With PET-MAD, on structures that it relaxed and DFT didn't, we obtain for V4Ge2C (11-20) [P-62m, #189] (remark: on the VGe side of (11−20), O nearest to V, H to Ge) a barrier to splitting adsorbed H2O by a learned potential, which relaxed the structures of 0.24 eV and a transition-state energy for splitting H2O by a learned potential, which relaxed the structures of -1.184 eV.